Computed values

formula & space group & theory & remark & result \\
\hline
MoO₂Sc & R3̄m, no. 166 & MACE-MPA-0 (machine-learned potential) & - & unit cell volume (hexagonal axes) 173.0 Å³; number of atoms in the cell 12 \\
GeNi₃PdSi & P2₁/m, no. 11 & PBE & - & unit cell volume (Z = 2) 148.9 Å³ \\
Ag3Si8H8I3 & P321 & r2SCAN & - & unit-cell volume 515.0 Å³; number of atoms in the cell 22 \\
Ga3As2Sb & P3m1 & PBEsol & - & cell volume 149.2 Å³; number of formula units Z 1; volume per atom 24.86 Å³ \\
Al₂CuW₃ & P2/m, no. 10 & PBEsol & - & conventional cell volume 87.80 Å³; number of formula units Z 1; volume per atom 14.63 Å³ \\
O₈Ti₃Zr & Cmmm, no. 65 & MACE-MPA-0 (machine-learned potential) & - & volume of the conventional unit cell 271.7 Å³; number of formula units Z 2 \\
dibismuth trimolybdenum dodecaoxide (Bi₂Mo₃O₁₂) & C2/c, no. 15 & r2SCAN & - & unit-cell volume (68 atoms) 981.2 Å³ \\
Ti5C4 & I4/m & r2SCAN & - & cell volume V 204.1 Å³; number of formula units Z 2 \\
KTlSe2 & I4/mcm & LDA & - & unit cell volume 434.4 Å³; number of formula units Z 4; volume per atom 27.15 Å³ \\
InAlSb2 & P-4m2 & SevenNet-l3i5 (machine-learned potential) & - & unit-cell volume 132.8 Å³; number of atoms in the cell 4 \\
AsIn₅NP₃ & Imm2, no. 44 & PET-OMat-S (machine-learned potential) & - & cell volume V (20 atoms) 491.3 Å³; volume per atom 24.56 Å³ \\
HfRh₆Sn & P4/mmm, no. 123 & PBEsol & - & unit-cell volume 118.8 Å³; number of formula units Z 1 \\
TlCdInI6 & P312 & MACE-MPA-0 (machine-learned potential) & - & unit-cell volume (9 atoms) 405.2 Å³; volume per atom 45.02 Å³ \\
CCu₂Te₃ & P3₁21, no. 152 & r2SCAN+rVV10 & - & volume of the unit cell (18 atoms) 454.3 Å³ \\
Ag₂Br₂Cl₂Hg & C2, no. 5 & PBEsol & - & unit cell volume (14 atoms) 405.2 Å³; volume per atom 28.94 Å³ \\
CuZn & P4/mmm, no. 123 & PET-OMat-S (machine-learned potential) & - & unit-cell volume (Z = 1) 25.91 Å³ \\
K5PdAgO2 & P4/mmm & SevenNet-0 (machine-learned potential) & - & unit-cell volume 269.9 Å³; number of atoms in the cell 9; volume per atom 29.99 Å³ \\
Co₆FePd & Cmmm, no. 65 & PET-OMat-S (machine-learned potential) & - & cell volume V 185.8 Å³; number of formula units Z 2 \\
Hf3Ni6Zn2Ga & Immm & PBEsol & - & cell volume V 322.6 Å³; number of formula units Z 2; volume per atom 13.44 Å³ \\
Br₂Cs₂I₄Th & C2/m, no. 12 & r2SCAN & - & cell volume V (18 atoms) 843.3 Å³ \\
CuInSe₃Sr & P2₁/m, no. 11 & PET-OMAD-S+D3(BJ) (machine-learned potential) & - & unit cell volume (Z = 2) 272.4 Å³; volume per atom 22.70 Å³ \\
yttrium fluoroselenide (YSeF) & C2/m, no. 12 & PET-MAD-S 1.6 (machine-learned potential) & - & cell volume 254.8 Å³; number of formula units Z 4; volume per atom 21.24 Å³ \\
AlCr₄ & I4/m, no. 87 & OFR2 & - & unit cell volume (10 atoms) 115.9 Å³ \\
Sn2Ge2SSe3 & R3m & HSEsol & - & volume of the conventional unit cell (hexagonal axes, 24 atoms) 570.2 Å³; volume per atom 23.76 Å³ \\
In₃MgNi₂Rh₂ & Fmmm, no. 69 & HSE06 & - & unit cell volume 495.1 Å³; number of atoms in the cell 32 \\
CaGa2SnAs4 & I-42m & r2SCAN+rVV10 & - & unit cell volume 429.8 Å³; number of formula units Z 2; volume per atom 26.86 Å³ \\
gamma-manganese dioxide & C2/m, no. 12 & r2SCAN & not the ground state & unit cell volume (Z = 6) 173.9 Å³ \\
Nb₄Pt₃Ti & Cmmm, no. 65 & GAM & - & unit cell volume (Z = 2) 267.6 Å³ \\
Hf₄Rh₃Zn & I4/mmm, no. 139 & r2SCAN & - & volume of the unit cell 281.4 Å³; number of formula units Z 2; volume per atom 17.59 Å³ \\
hcp nickel & P6₃/mmc, no. 194 & revPBE & - & volume of the unit cell 22.01 Å³; number of atoms in the cell 2; volume per atom 11.01 Å³ \\
CoGe₂O₆Rb₂ & C222₁, no. 20 & PBE+U & - & volume of the conventional unit cell (44 atoms) 753.7 Å³ \\
Ge₆₃Mo & P4̄3m, no. 215 & r2SCAN & - & unit cell volume (64 atoms) 1466 Å³; volume per atom 22.91 Å³ \\